First-principles data

compound	symmetry	theory	result
Ba2Pd5Cu5	Pmmm	DFT-r2SCAN	volume of the unit cell (12 atoms) 214.6 Å³
FeSi-type ruthenium monosilicide	P2_13	PET-OMAD-S (machine-learned potential)	unit cell volume 103.0 Å³; number of formula units Z 4; volume per atom 12.88 Å³
ordered GaTe0.5Se0.5	R3m	RPBE+D3	unit-cell volume (hexagonal axes) 340.2 Å³; number of atoms in the cell 12; volume per atom 28.35 Å³
Sn7Ge4Si	P3m1	PET-OMat-S (machine-learned potential)	volume of the conventional unit cell 370.1 Å³; number of atoms in the cell 12
NaMo2O4	Pnma	r2SCAN+rVV10	unit cell volume (Z = 4) 288.4 Å³; volume per atom 10.30 Å³
NaSr2AgCl6	R3	PET-OMAD-S (machine-learned potential)	cell volume V (hexagonal axes, 30 atoms) 821.3 Å³; volume per atom 27.38 Å³
BaCaSbH	P6_3mc	MACE-MPA-0 (machine-learned potential)	conventional cell volume (8 atoms) 262.9 Å³
GeSi3	Cc	PET-OMat-S (machine-learned potential)	unit cell volume (16 atoms) 306.5 Å³; volume per atom 19.16 Å³
Zr3C2Bi	P63/mmc	DFT-r2SCAN	unit cell volume 202.1 Å³; number of formula units Z 2
SrLaF5	C2/c	DFT-HSE06	cell volume V (28 atoms) 430.2 Å³; volume per atom 15.37 Å³
HgNbO3	I4_1/amd	r2SCAN+rVV10	unit cell volume (40 atoms) 599.6 Å³
Li4CaSn4Te7	P3m1	r2SCAN+rVV10	unit cell volume 456.0 Å³; number of atoms in the cell 16
MgZn5Al4N8	C2	DFT-PBEsol	cell volume 454.5 Å³; number of formula units Z 2
FeCu5Au6	Immm	DFT-r2SCAN	cell volume (Z = 2) 351.6 Å³
Ta4MoWCo2	P4/mmm	DFT-PBE	unit-cell volume 126.5 Å³; number of formula units Z 1; volume per atom 15.81 Å³
HgZn11Mo12O48	C2	r2SCANh	volume of the unit cell (144 atoms) 1585 Å³; volume per atom 11.01 Å³